First-principles data

At the DFT (r2SCAN) level, Ba2O16Zr7 (No. 148) shows a distance to the convex hull of 34 meV per atom, an E_coh of 7.22 eV atom⁻¹ and a crystal density of 5.89 g cm⁻³.
At the r²SCAN+rVV10 level, ordered Ba3Sb1.5P0.5 (No. 14) shows an energy separation between the two highest valence bands of 0.00 eV.
According to r²SCAN+rVV10, Br5ClCu6 (No. 156) has a distance to the convex hull of 51 meV per atom, an E_coh of 3.14 eV atom⁻¹ and a crystal density of 5.35 g cm⁻³.
At the DFT (r2SCAN) level, GaRh6V5 (No. 71) shows a formation energy from the elements of -0.5 eV atom⁻¹.